DFT results

According to DFT (r2SCAN), Tl<sub>2</sub>SnF<sub>6</sub> (P-3m1) has a vibrational contribution to the entropy at 50 K of 75.6 J/(mol K), a vibrational contribution to the entropy at 100 K of 152.1 J/(mol K), a vibrational contribution to the entropy at 200 K of 261.0 J/(mol K), a vibrational contribution to the entropy at 298 K of 336.6 J/(mol K), a vibrational contribution to the entropy at 600 K of 483.3 J/(mol K) and a vibrational contribution to the entropy at 1000 K of 594.9 J/(mol K).